Simulation summary

r²SCAN with HSE06's shift predicts that amorphous SnO2-In2O3-MgO (molar ratio 59.1:13.6:27.3) (remark: a learned potential made the glass) has a refractive index (633 nm) of 2.018. r²SCAN with HSE06's shift predicts that amorphous ZnO-In2O3 (25.8 mol% In2O3, balance ZnO) (remark: a learned potential made the glass) has a refractive index (633 nm) of 2.157. r²SCAN with HSE06's shift gives amorphous ZnO-Ga2O3-SnO2-In2O3 (molar ratio 69:8.6:16.1:6.3) (remark: a learned potential made the glass) a refractive index (633 nm) of 2.058.